orthorhombic K$_3$InBi$_2$ in #72 | r2SCAN+rVV10 | ⟨V$_{Bader}$⟩(K): 26.8 Å³ | ⟨V$_{Bader}$⟩(In): 27.9 Å³ | ⟨V$_{Bader}$⟩(Bi): 67.6 Å³